Computed values

According to DFT-r2SCAN, Ba2LaReO6 (space group Fm-3m) has a site-averaged Re spin moment (incl. induced contributions) of 1.98 Bohr magnetons.

At the DFT-r2SCAN level, Zr2MnB2 (space group P4/mbm) shows a site-averaged Mn spin moment (incl. induced contributions) of 2.5 Bohr magnetons.

At the r²SCAN+rVV10 level, C30H22Cl4CuN8O4 (space group P-1) shows a site-averaged Cu spin moment (incl. induced contributions) of 1 Bohr magnetons.

At the r²SCAN+U level, KCrUO6 (space group P21/c) shows a site-averaged Cr spin moment (incl. induced contributions) of 1 Bohr magnetons.

According to DFT-r2SCAN, Co2HfGa (space group P4/mmm) has a site-averaged Co spin moment (incl. induced contributions) of 0.52 Bohr magnetons.

At the DFT-r2SCAN level, YCr2O6 (space group P-31m) shows a site-averaged Cr spin moment (incl. induced contributions) of 1.49 Bohr magnetons.

According to DFT-r2SCAN, V2Ni8B (space group Immm) has a site-averaged V spin moment (incl. induced contributions) of 0.18 Bohr magnetons.

At the DFT-r2SCAN level, Ti2VGa (space group P4/mmm) shows a site-averaged V spin moment (incl. induced contributions) of 1.32 Bohr magnetons.

According to r²SCAN+U+rVV10, CsCuCoBr5 (space group P-1) has a site-averaged Co spin moment (incl. induced contributions) of 3 Bohr magnetons.

According to DFT-r2SCAN, Cs3Rb2OsO6 (space group C2/m) has a site-averaged Os spin moment (incl. induced contributions) of 0.99 Bohr magnetons.

At the DFT-r2SCAN level, CsKRuO4 (space group P2_1/m) shows a site-averaged Ru spin moment (incl. induced contributions) of 2 Bohr magnetons.

At the DFT-r2SCAN level, Mg2Co2Si (space group P4/mbm) (remark: The state that began with all its spins parallel has moments of quite other sizes, and lies 15 meV per spin above this order in r2SCAN, which is far more than in the model. So its spins don't follow the model, and none of these values can be relied on) shows a site-averaged Co spin moment (incl. induced contributions) of 0.97 Bohr magnetons.

At the r²SCAN+U level, NaFeF4 (space group P2_1/c) shows a site-averaged Fe spin moment (incl. induced contributions) of 5 Bohr magnetons.

At the r²SCAN+U level, Rb2WF6 (space group P-3m1) shows a site-averaged W spin moment (incl. induced contributions) of 2 Bohr magnetons.

At the DFT-r2SCAN level, LaCoSi2 (space group Cmcm) (remark: The state that began with all its spins parallel has lost its moments, and lies 2.5 meV per spin above this order in r2SCAN, which is far less than parallel spins do in the model. So its spins don't follow the model, and none of these values can be relied on) shows a site-averaged Co spin moment (incl. induced contributions) of 0.48 Bohr magnetons.

At the r²SCAN+U level, Cs2RbCo2F7 (space group Imm2) shows a site-averaged Co spin moment (incl. induced contributions) of 3 Bohr magnetons.